GGA-PBEsol run on ZrSi2O6 (C2/c) finished: cell volume per atom = 13 Å³/atom